When RbNa₂OCl (P4/mbm, #127) is calculated with r²SCAN, the unit cell volume is 229.1 Å³ and the number of formula units Z is 2.
We ran SevenNet-l3i5 (machine-learned potential) on Sc3GaO (Cmcm) and found that its unit cell volume (20 atoms) is 342.0 Å³.